r²SCAN predicts that LuNi₂Sb (space group P6₃/mmc) has a mass density of 10.29 g/cc, a ⟨dNN⟩ of 2.626 Å, a lattice parameter along the a axis of 4.241 Å, a unit-cell parameter c of 8.580 Å and an average bond length from Lu to its 14 closest atoms of 3.016 Å. r²SCAN+rVV10 gives In₁₈.₆Ga₁₄Sn₆.₂O₆₁.₂ glass (remark: a learned potential made the glass) a ρ of 6.30 g/cc. r²SCAN gives La3Ag3Al2 (space group P21/m) a mass density of 6.55 g/cc, a ΔE vs. competing phases of 17 meV/atom, an atomization energy per atom of 3.83 eV atom⁻¹ and a D(EF) of 0.52 per eV per atom. r²SCAN predicts that Ti4AgIn (space group Cmmm) has a mass density of 6.45 g/cc, a ΔE vs. competing phases of 8 meV/atom, an atomization energy per atom of 4.14 eV atom⁻¹ and a D(EF) of 0.58 per eV per atom. r²SCAN predicts that Hf₂C (space group P3̄m1) has a mass density of 12.45 g/cc, a lattice parameter along the a axis of 3.275 Å, a unit-cell parameter c of 5.296 Å and an average bond length from Hf to its 3 closest atoms of 2.270 Å. r²SCAN+rVV10 gives Os(NH₃)₄(NO)Cl₃ (space group I4mm) a mass density of 2.92 g/cc. GGA-PBEsol predicts that Cs₂GeO₃ (caesium metagermanate) (space group P6₃) has a mass density of 4.27 g/cc and a ΔE vs. competing phases of 19 meV/atom. r²SCAN gives C15 YIr₂ a mass density of 14.68 g/cc, a ΔE vs. competing phases of -151 meV/atom, an atomization energy per atom of 7.00 eV atom⁻¹ and a D(EF) of 0.52 per eV per atom. r²SCAN predicts that NiAuSn (space group Pnma) has a mass density of 11.79 g/cc, a ΔE vs. competing phases of 6 meV/atom, an atomization energy per atom of 3.93 eV atom⁻¹ and a D(EF) of 0.43 per eV per atom. r²SCAN+rVV10 predicts that Si₂₉.₁Al₅.₁O₆₅.₈ glass (remark: a learned potential made the glass) has a ρ of 2.341 g/cc, a Young's modulus E of 73.490 GPa, an average cation coordination number of 4.020, an average bond length of 1.636 Å and a ΔEf of -2.975 eV atom⁻¹. r²SCAN+rVV10 predicts that amorphous Hf59Al41 oxide (remark: a learned potential made the glass) has a ρ of 7.55 g/cc. r²SCAN gives Na₂YScS₄ (space group R3̄m) a mass density of 2.99 g/cc, a ΔE vs. competing phases of 14 meV/atom and an atomization energy per atom of 4.83 eV atom⁻¹. In experiments on GeTeSe (α), the density is 5.6 g/cm³. r²SCAN+rVV10 predicts that GeTeSe (space group P2/m) has a mass density of 5.06 g/cc, a ΔE vs. competing phases of 116 meV/atom, an atomization energy per atom of 3.15 eV atom⁻¹ and a D(EF) of 0.36 per eV per atom. r²SCAN+rVV10 predicts that LaSc₃S₆ (space group P2₁/m) has a mass density of 3.69 g/cc, a ΔE vs. competing phases of 25 meV/atom and an atomization energy per atom of 5.81 eV atom⁻¹. r²SCAN predicts that BiGaO₃ (space group Cmc2₁) has a mass density of 8.34 g/cc and an atomization energy per atom of 4.40 eV atom⁻¹. When Cs2O (R-3m) is measured, the cohesive energy is 179.6 kcal/mol. When Cs2O (hexagonal, R-3m) is measured, the density is 4.65 g/cm³ (298 K). r²SCAN predicts that Cs₂O (dicesium oxide) (space group Fm3̄m) has a mass density of 5.04 g/cc, a ΔE vs. competing phases of 76 meV/atom and an atomization energy per atom of 2.44 eV atom⁻¹. r²SCANh predicts that Bi₈CoIn₇O₂₄ (space group P1) (NM calculation) has a mass density of 8.76 g/cc. r²SCAN+U gives NiTiTeO6 (space group R3) a mass density of 5.44 g/cc and a ΔE vs. competing phases of 72 meV/atom. GGA-PBEsol predicts that Be4SO3 (space group Cm) has a mass density of 2.798 g/cc, a ⟨dNN⟩ of 1.706 Å, a lattice parameter along the a axis of 10.62 Å, a lattice constant b of 2.904 Å, a unit-cell parameter c of 5.021 Å and an interaxial angle β in the conventional cell of 117.1 deg. r²SCAN predicts that GdScGe₂O₇ (space group C2) has a mass density of 5.24 g/cc, a ΔE vs. competing phases of 3 meV/atom and an atomization energy per atom of 6.02 eV atom⁻¹. r²SCAN predicts that LuGa3 (space group I4/mmm) has a mass density of 8.61 g/cc, an atomization energy per atom of 3.62 eV atom⁻¹ and a D(EF) of 0.406 per eV per atom. r²SCAN+rVV10 gives Al₂₇.₇Ba₁₇.₇O₄₅.₃N₉.₃ glass (remark: a learned potential made the glass) a ρ of 4.274 g/cc, a Young's modulus E of 81.114 GPa, an average cation coordination number of 5.150, an average bond length of 2.319 Å and a ΔEf of -2.851 eV atom⁻¹. r²SCAN predicts that La₂Mn₃ZnGe₄ (space group P4̄m2) has a mass density of 6.73 g/cc, a ΔE vs. competing phases of -3 meV/atom, an atomization energy per atom of 4.08 eV atom⁻¹ and a D(EF) of 0.26 per eV per atom. r²SCAN+rVV10 gives GeAsTe glass (atomic ratio Ge:As:Te = 33:9:58) (remark: a learned potential made the glass) a ρ of 5.40 g/cc.